Computed values

[DFT (r2SCAN)] BiSc₆Sb₃As₂ (space group No. 12): spectral reflectance R(λ) at 450 nm = 46 %, spectral reflectance R(λ) at 550 nm = 42 %, spectral reflectance R(λ) at 633 nm = 43 %, spectral reflectance R(λ) at 650 nm = 43 %
[DFT (r2SCAN)] Ti₈CN₇ (space group No. 225), nitrogen 1s core state, reference: TiN, in space group 225: binding energy below the Fermi energy = 397.07 eV, chemical shift of the core level = -0.10 eV, initial-state contribution to the core-level shift = -0.08 eV, screening correction to the initial-state core-level shift = -0.03 eV
[DFT (r2SCAN)] FeMgP (space group No. 62): elastic stiffness constant C11 = 178 GPa, elastic stiffness constant C12 = 45.9 GPa, elastic stiffness constant C13 = 34.6 GPa, elastic stiffness constant C22 = 173 GPa, elastic stiffness constant C23 = 68.5 GPa, elastic stiffness constant C33 = 180 GPa
[a dielectric-dependent hybrid + SOC] LaₓBi₁₋ₓScO₃ (x = 0.5)/SrHfO₃ interface, pseudomorphic on CaZrO₃(001): ΔE_v (La₀.₅Bi₀.₅ScO₃ relative to SrHfO₃) = 1.313 eV, theoretical band gap E_g of La₀.₅Bi₀.₅ScO₃ = 3.826 eV, theoretical band gap E_g of SrHfO₃ = 6.328 eV
[r2SCAN+rVV10 with HSE06 band edges] ScAsS₃ (space group No. 62), antisite As on the Sc sublattice, growth conditions giving the lowest defect formation energy (remark: further charges may be stable; Its formation energy is below zero at every Fermi level, so either the crystal takes up this defect in bulk, or a competing phase that would limit it isn't listed): defect formation energy at mid-gap = -0.13 eV
[DFT (r2SCAN)] OsRuSrO₆ (space group No. 149), 300 K: 50% thermal conductivity accumulation frequency at 100 nm grain size = 69 cm^-1, 90% thermal conductivity accumulation frequency at 100 nm grain size = 200 cm^-1
[DFT (r2SCAN)] Co₂LaB₆ (space group No. 71): elastic stiffness constant C44 = 192 GPa, elastic stiffness constant C55 = 151 GPa, elastic stiffness constant C66 = 172 GPa
[hybrid DFT (HSE06)] Ca₇Ag₂₄LiF₄₈ (space group No. 8): theoretical bandgap energy = 0.53 eV
[r2SCAN+U] Li4Ni3Sn3Nb2O16 (space group Cm): formation energy relative to the convex hull = 40 meV per atom, theoretical density = 5.38 g/cm³, ΔH_f (incl. SOC) = -2.141 eV/atom
[DFT (r2SCAN)] RuFeHfSc (space group No. 216), 99Ru Mössbauer parameters: Ru Mössbauer shift δ (w.r.t. Ru metal) = 0.07 mm/s, quadrupolar coupling constant at the Ru nucleus = -0.02 mm/s, electric field gradient V_zz at Ru = -0.27 ×10²¹ V/m², EFG asymmetry parameter η at the Ru site = 0.00
[DFT (r2SCAN)] Ti (space group No. 72): partial DOS of Ti 3d states at E_F per eV and Ti atom = 0.90
[DFT (r2SCAN)] VAg₃F₈ (space group No. 21) (remark: elastically unstable): elastic stiffness constant C44 = 1.8 GPa, elastic stiffness constant C55 = -0.5 GPa, elastic stiffness constant C66 = -0.1 GPa